tetragonal CaCo2SiPb (I4mm, tetragonal)
functional: MACE-MPA-0 (machine-learned potential)
lowest optical-branch frequency at the BZ center (negative for an imaginary mode): 97.01 cm⁻¹

triclinic Cs3InP2 (P-1, triclinic)
functional: r2SCAN+SOC
valence-band spin splitting Δv: 0.00 meV
valence-band spin-splitting constant: 0.00 eV Å
SOC-induced conduction-band spin splitting: 0.00 meV
conduction-band spin-splitting coefficient α: 0.00 eV Å

Ti2NbGa (P4/mmm)
functional: DFT (r2SCAN)
magnitude of the Nb quadrupole coupling constant: 33.1 MHz
Nb NQR frequency ν_NQR (highest line): 5.51 MHz
electric field gradient (EFG) Vzz at gallium nuclei: 1.07 ×10²¹ V/m²
EFG asymmetry parameter η at the Ga site: 0.00
magnitude of the Ga quadrupole coupling constant: 4.41 MHz
Ga NQR frequency ν_NQR (highest line): 2.21 MHz

film of BiOBr(001) [P4/nmm] on Bi2OS2(001) [P4/nmm]
functional: r2SCAN+rVV10 with HSE06 band edges
Ev(film) - Ev(substrate): -2.38 eV
Ec(film) - Ec(substrate): -0.529 eV

CaIrAl2 (Pnma)
functional: DFT (r2SCAN)
mean ε2 over 800–2500 nm (interband only, no Drude term): 28

orthorhombic Ag2SbOF5 (Imm2, orthorhombic)
functional: DFT (PBEsol)
ΔHf: -1.54 eV per atom

tetragonal YSc4Ga5 (P4/mmm, tetragonal)
functional: DFT (r2SCAN)
ħω_p: 3.52 eV
RMS Fermi velocity: 4.79 ×10⁵ m/s
ρ0λ product: 22.0 ×10⁻¹⁶ Ω m²
minimum plasma frequency: 2.82 eV
largest intraband plasma frequency: 3.83 eV
resistivity scaling figure of merit ρλ for the best axis: 18.4 ×10⁻¹⁶ Ω m²

monoclinic Y3Cu4Ga2 (C2/m, monoclinic)
functional: DFT (r2SCAN)
B0: 86 GPa

SrCaCu2O4 (I4/mmm)
functional: hybrid DFT (HSE06)
ε_inf: 4.93
refractive index n: 2.22
linear birefringence: 0.443
R (below Eg): 0.144
electronic polarizability αe: 13.5 Å³ per formula unit

cubic K2TiRuO6 (Fm-3m, cubic)
functional: r2SCAN+D3(BJ)-ATM
atomic volume: 11.6 A^3/atom

orthorhombic Zr6IrZn5 (Cmmm, orthorhombic)
functional: DFT (r2SCAN)
remark: metallic, and in good metals electrons carry most of the heat
bulk/shear modulus ratio: 3.06
compressional wave velocity: 4.73 km/s
S-wave velocity VS: 2.26 km/s
Debye sound velocity vD: 2.54 km/s
Debye temperature: 287 K
minimum lattice contribution to the thermal conductivity: 0.74 W/m·K

trigonal ZrCo2P2 (P-3m1, trigonal), at 3 GPa
functional: DFT (PBEsol)
remark: without LO-TO splitting
highest-frequency Γ mode without LO–TO splitting: 428 cm⁻¹

monoclinic SnAg2SbBi2 (Cm, monoclinic)
functional: BEEF-vdW
average DOS within approximately ±0.2 eV of the Fermi level: 0.403 states/eV per atom

Y2Si2O7(110) [C2/m] on TaON(11-1) [P2_1/c]
functional: r2SCAN+rVV10
interface separation energy: 1.34 J/m²
closest atomic contact across the interface: 2.12 Å
interface dipole (ID): -1.28 eV

ordered zinc-blende SiGe, migration of the Hf interstitial, q=0, unpaired electrons: 2
functional: DFT (r2SCAN)
remark: If the spin changes on the way, to 0 unpaired electrons, the barrier in HSE06 could be as low as 1.75 eV
energy barrier for migration in three dimensions: 1.89 eV

monoclinic Pd5Te6 (C2/m, monoclinic)
functional: DFT (r2SCAN)
bare intraband plasma frequency ħω_p: 4.31 eV
lowest principal unscreened plasma frequency: 4.12 eV
Q_LSP (−ε′/ε″) at 633 nm: 1.7
solar absorptance of an opaque sample: 24 %
visible transmittance T_vis at a film thickness of 10 nm: 40 %
mean ε2 over 800–2500 nm (interband only, no Drude term): 56

trigonal Rb3Bi(PO4)2 (P-3m1, trigonal)
functional: r2SCAN shifted to the HSE06 gap+SOC
direct absorption onset at α = 1 μm⁻¹: 4.61 eV
calculated absorption onset relative to the band gap: 0.33 eV
direct absorption onset at α = 10 μm⁻¹: 4.94 eV
α at 589 nm (direct transitions only): 0.00 per μm
limiting efficiency of a 0.5-micrometre-thick solar cell based on the direct absorption spectrum: 0.0 %

hexagonal Zr6RhIn2 (P-62m, hexagonal)
functional: DFT (r2SCAN)
electric field gradient (EFG) Vzz at rhodium nuclei: 19.6 ×10²¹ V/m²
EFG asymmetry parameter η at the Rh site: 0.00
electric field gradient (EFG) Vzz at indium nuclei: 16.6 ×10²¹ V/m²
EFG asymmetry parameter η at the In site: 0.00
magnitude of the In quadrupole coupling constant: 309 MHz
In NQR frequency ν_NQR (highest line): 51.5 MHz

orthorhombic Nb4SiTe4 (Pbam, orthorhombic), at 300 kelvin
functional: r2SCAN+rVV10
median mean free path of heat-carrying phonons: 130 nm
median speed of heat-carrying phonons: 2.1 km/s
median relaxation time of heat-carrying phonons: 30 ps

monoclinic Ba2CrO5 (C2/m, monoclinic)
functional: DFT (r2SCAN)
remark: elastically unstable
volumetric mass density: 4.65 g cm⁻³

Ca2Hf3O8 (C2/m)
functional: DFT (r2SCAN)
volumetric mass density: 6.75 g cm⁻³
ΔE vs. competing phases: 62 meV atom⁻¹
cohesion energy: 7.16 eV per atom

C7H8S (P21/c)
functional: r2SCAN+rVV10
minimum carbon–hydrogen bond distance d_min: 1.08 Å
minimum hydrogen–sulfur bond distance d_min: 1.35 Å
C–C nearest-neighbor distance: 1.39 Å

rhombohedral Ca4ZnGa2 (R-3m, rhombohedral)
functional: DFT (r2SCAN)
saturation magnetic polarisation Js: 0.035 T
Fermi-level spin polarization: -43 %

MnAgAuZn (F-43m)
functional: DFT (r2SCAN)
B0: 115 GPa

2H-WS2, two-dimensional structure, thickness of 4 layers
functional: rev-vdW-DF2
energy of cleavage: 0.39 J/m²

Hf2NbCo (P4/mmm)
functional: r2SCAN+SOC
m_orb(Co) for M ∥ c: 0.060 μB
orbital moment μL of Co with magnetisation parallel to [110]: 0.066 μB

Cs4RbCuSb2 (R-3m), +2% uniaxial strain along [1-100], other dimensions held
functional: DFT (LDA)
remark: doubtful: the gap is so narrow that the bands may be inverted
harmonic mean of the directional hole effective masses: 0.875 m₀

hexagonal CrFeP (P-62m, hexagonal)
functional: DFT (r2SCAN)
ΔHf: -0.46 eV per atom

tetragonal Sr2OF2 (P4_2/mcm, tetragonal)
functional: r2SCAN+rVV10
shear elastic modulus: 16 GPa
modulus of elasticity in tension: 43 GPa

triclinic CsGeTaS5 (P-1, triclinic)
functional: r2SCAN+rVV10
electron density-of-states effective mass: 1.7 m₀
conduction band effective density of states Nc at 300 K: 5.3e+19 cm^-3
energy separation to the next conduction band: 0.83 eV
effective mass of holes: 1.9 m₀
density of states effective mass of holes: 3.6 m₀
VB effective density of states at 300 K: 1.7e+20 cm^-3

monoclinic ZrTiWS7 (Pm, monoclinic)
functional: r2SCAN+rVV10
volumetric mass density: 4.50 g cm⁻³
ΔE vs. competing phases: 111 meV atom⁻¹
cohesion energy: 5.28 eV per atom
N(EF): 0.06 per eV per atom

a-Ge18Te36.1Se45.9
functional: r2SCAN+D3
remark: a learned potential made the glass
formation energy E_f: -0.048 eV per atom